FePd<sub>2</sub>Ag (R3m)
functional: r2SCAN + SOC
spin magnetisation: 0.75 T

NiRh<sub>3</sub>Ga (Cmcm)
functional: r2SCAN + SOC
spin magnetisation: 0.22 T

CuMnV<sub>4</sub>O<sub>12</sub> (C2)
functional: r2SCAN + SOC
spin magnetisation: 0.19 T

CoNi<sub>5</sub>Rh<sub>2</sub> (Pbam)
functional: r2SCAN + SOC
spin magnetisation: 1.01 T